Calculated properties

compound & space group & functional & result \\
\hline
diamond (100)/Zr$_{3}$In interface & - & DFT (r2SCAN) & interfacial energy σ 2.80 J/m^2 \\
LaYIr$_{2}$Ge$_{4}$ & Immm & DFT (r2SCAN) & unscreened Drude plasma energy 3.02 eV; lowest unscreened intraband plasma energy over electric-field directions 1.99 eV; lowest plasmon frequency 16.21 eV; opaque-surface solar absorptance α$_{sol}$ 51 %; VLT (10 nm film) 32 %; bandwidth of hyperbolic dispersion 0.00 eV \\